DFT results

- CaMo₂O₄ (Fd3̄m): r2SCAN+U formation energy per atom -2.35 eV per atom
- La₄SiPTe₂ (P2/m): r2SCAN+rVV10 width of the energy range where the principal components of Re ε differ in sign 0.00 eV, mean interband ε″ (800–2500 nm) 3.6